Computed values

| Crystal | Symmetry | Functional | Absolute reflectance anisotropy between polarizations at 555 nm [points] |
|---|---|---|---|
| Sr3Bi2Br2 | P4/nmm, #129 | r2SCAN+rVV10 | 13 |